Simulation summary

Formula & Symmetry & Case & Theory & Remark & Result & lab value \\
\hline
hexagonal chromium disilicide & - & +4.5% uniaxial strain along [11-20] & r2SCAN & - & lowest optical phonon at the zone centre (negative if imaginary) 200.3 cm⁻¹ & - \\
thortveitite-type yttrium pyrosilicate & - & +1.5% biaxial strain in the (100) plane & r2SCAN & - & lowest optical phonon at the zone centre (negative if imaginary) 113.3 cm⁻¹; mean electronic relative permittivity 3.046; long-wavelength refractive index (mean over directions) 1.745 & unstrained Y2Si2O7 (phase not stated): refractive index 1.744 (at 589 nm, greatest principal value) \\
LiIrS$_{2}$ & No. 166 & - & PBEsol & - & lowest optical phonon at the zone centre (negative if imaginary) 114.0 cm⁻¹ & - \\
Ni$_{3}$Zn & No. 123 & - & PBEsol & - & lowest optical phonon at the zone centre (negative if imaginary) 149.4 cm⁻¹ & - \\
InGa$_{4}$P$_{5}$ & No. 160 & - & GFN1-xTB (tight binding) & - & lowest optical phonon at the zone centre (negative if imaginary) 42.81 cm⁻¹ & - \\
Ca2Cu3 & P-3m1 & - & PET-MAD-S 1.6 (machine-learned potential) & - & lowest optical phonon at the zone centre (negative if imaginary) 88.04 cm⁻¹ & - \\
MnRu$_{2}$PdCo$_{2}$ & No. 99 & - & SevenNet-l3i5 (machine-learned potential) & not the ground state & lowest optical phonon at the zone centre (negative if imaginary) 79.35 cm⁻¹ & - \\
ZrTaAg & No. 129 & - & PET-OMat-S (machine-learned potential) & - & lowest optical phonon at the zone centre (negative if imaginary) 77.21 cm⁻¹ & - \\
SrLaRu2Sn2 & P4mm & - & PBEsol & - & lowest optical phonon at the zone centre (negative if imaginary) 75.63 cm⁻¹; resistivity from phonons at 300 K (in the basal plane) 103.9 μΩ cm; resistivity from phonons at 300 K (along c) 103.2 μΩ cm; electron-phonon coupling constant λ 0.463; electrons' mean free path at 300 K 2.397 nm & - \\
CoSnSi & No. 11 & - & MACE-MPA-0 (machine-learned potential) & - & lowest optical phonon at the zone centre (negative if imaginary) 79.61 cm⁻¹ & - \\
ScRh$_{3}$B$_{2}$ & No. 191 & +1.5% shear strain between [0001] and [1-100] & r2SCAN & - & lowest optical phonon at the zone centre (negative if imaginary) -25.54 cm⁻¹ & - \\
Sr2PdSe & R-3m & - & PBEsol & - & lowest optical phonon at the zone centre (negative if imaginary) 83.49 cm⁻¹ & - \\
Ta$_{2}$GaC & No. 166 & - & PBEsol & - & lowest optical phonon at the zone centre (negative if imaginary) 111.1 cm⁻¹; resistivity from phonons at 300 K (in the basal plane) 23.26 μΩ cm; resistivity from phonons at 300 K (along c) 26.62 μΩ cm; electron-phonon coupling constant λ 0.599; electrons' mean free path at 300 K 5.157 nm & - \\
Al$_{3}$N$_{2}$P & No. 156 & - & HISS & - & lowest optical phonon at the zone centre (negative if imaginary) 77.89 cm⁻¹ & - \\
Al$_{8}$P$_{5}$Sb$_{3}$ & No. 6 & +0.75% biaxial strain in the (010) plane & r2SCAN & - & lowest optical phonon at the zone centre (negative if imaginary) 50.63 cm⁻¹ & - \\
Cs2MoOF5 & I4mm & -1.2% biaxial strain in the (001) plane & PBEsol & - & lowest optical phonon at the zone centre (negative if imaginary) 43.36 cm⁻¹ & - \\
KCaSb & No. 194 & - & PET-OMAD-S (machine-learned potential) & - & lowest optical phonon at the zone centre (negative if imaginary) 76.03 cm⁻¹; mean lattice thermal conductivity at 300 K 1.765 W/(m K); lattice thermal conductivity across the c axis at 300 K 1.866 W/(m K); lattice thermal conductivity along the c axis at 300 K 1.564 W/(m K); mean lattice thermal conductivity at 300 K with a single isotope of each element 1.775 W/(m K) & - \\
WC-type zirconium monotelluride & - & +2.4% biaxial strain in the (10-10) plane & r2SCAN & - & lowest optical phonon at the zone centre (negative if imaginary) 179.1 cm⁻¹ & - \\
Na$_{2}$TiSe$_{3}$ & No. 44 & - & r2SCAN & - & lowest optical phonon at the zone centre (negative if imaginary) 39.24 cm⁻¹; mean electronic relative permittivity 4.154; long-wavelength refractive index (mean over directions) 2.038 & - \\
chalcopyrite silver aluminium sulfide & - & +2.4% biaxial strain in the (110) plane & PBEsol & - & lowest optical phonon at the zone centre (negative if imaginary) 37.71 cm⁻¹ & - \\
GdTeF & No. 129 & - & PBEsol & - & lowest optical phonon at the zone centre (negative if imaginary) 71.35 cm⁻¹ & - \\
ScMg$_{2}$ & No. 63 & - & r2SCAN & - & lowest optical phonon at the zone centre (negative if imaginary) 124.6 cm⁻¹ & - \\
Ga$_{6}$P$_{5}$Sb & No. 156 & - & PBEsol & - & lowest optical phonon at the zone centre (negative if imaginary) 35.62 cm⁻¹; mean lattice thermal conductivity at 300 K 22.48 W/(m K); lattice thermal conductivity across the c axis at 300 K 29.01 W/(m K); mean lattice thermal conductivity at 300 K with a single isotope of each element 23.44 W/(m K) & - \\
PdAuAgIn & No. 119 & -3.6% biaxial strain in the (100) plane, other dimensions held & r2SCAN & - & lowest optical phonon at the zone centre (negative if imaginary) 111.0 cm⁻¹ & - \\
V$_{2}$PdC & No. 160 & - & PET-OMat-S (machine-learned potential) & - & lowest optical phonon at the zone centre (negative if imaginary) 100.6 cm⁻¹ & - \\
Zr$_{3}$SiSe & No. 63 & +1.6% biaxial strain in the (001) plane & r2SCAN & - & lowest optical phonon at the zone centre (negative if imaginary) 75.21 cm⁻¹ & - \\
InGaSTe$_{2}$ & No. 9 & -1% biaxial strain in the (001) plane & r2SCAN & - & lowest optical phonon at the zone centre (negative if imaginary) 40.14 cm⁻¹; mean electronic relative permittivity 7.385; long-wavelength refractive index (mean over directions) 2.717 & - \\
AgTlTe & P-6m2 & - & PET-OMat-S (machine-learned potential) & - & lowest optical phonon at the zone centre (negative if imaginary) 24.95 cm⁻¹ & - \\
Ba$_{3}$AsClBr$_{2}$ & No. 123 & - & PET-OMat-S (machine-learned potential) & - & lowest optical phonon at the zone centre (negative if imaginary) 30.17 cm⁻¹ & - \\
Sr$_{4}$Cu$_{2}$Al$_{3}$ & No. 12 & - & PBEsol & - & lowest optical phonon at the zone centre (negative if imaginary) 58.44 cm⁻¹ & - \\
HfNb$_{3}$Mo$_{2}$N$_{6}$ & No. 156 & - & PET-OMAD-S (machine-learned potential) & - & lowest optical phonon at the zone centre (negative if imaginary) 74.43 cm⁻¹ & - \\
KTaAs$_{2}$ & No. 122 & +0.8% biaxial strain in the (001) plane & PBEsol & - & lowest optical phonon at the zone centre (negative if imaginary) 16.18 cm⁻¹ & - \\